{"formula": "Ca1 Ga2 Rh2", "sg": "P4/mbm", "xc": "r²SCAN", "field gradient Vzz (Ga) [×10²¹ V/m²]": 4.03, "field gradient's asymmetry (Ga)": 0.96, "quadrupole coupling size (Ga) [MHz]": 16.7, "highest NQR line (Ga) [MHz]": 9.53}
{"formula": "Ba2 Ge1 La1 Se5", "sg": "Cmc2₁", "xc": "r2SCAN+rVV10", "field gradient Vzz (La) [×10²¹ V/m²]": 5.44, "field gradient's asymmetry (La)": 0.12, "quadrupole coupling size (La) [MHz]": 27.1, "highest NQR line (La) [MHz]": 5.80, "field gradient Vzz (Ge) [×10²¹ V/m²]": -8.48, "field gradient's asymmetry (Ge)": 0.42}